Fe on Al's site in La3AlO6 (Cmc21) was studied in r²SCAN with HSE06 band edges (remark: further charges may be stable; Its formation energy is below zero at every Fermi level, so either the crystal takes up this defect in bulk, or a competing phase that would limit it isn't listed), where its E_CBM - E(3+/2+) equals 5.35 eV, its E(2+/+) - E_VBM equals 1.09 eV, its E_CBM - E(2+/+) equals 4.71 eV, its E(+/0) - E_VBM equals 1.41 eV and its donor ionization energy (+/0) equals 4.39 eV. Within HSE06, Cu on Zr's site in monoclinic ZrO2 (P21/c) (remark: further charges may be stable) is found to have an E_CBM - E(0/-) of 4.12 eV, an E(-/2-) - E_VBM of 1.32 eV, an E_CBM - E(-/2-) of 3.93 eV, an E(2-/3-) - E_VBM of 4.15 eV and an E_CBM - E(2-/3-) of 1.11 eV.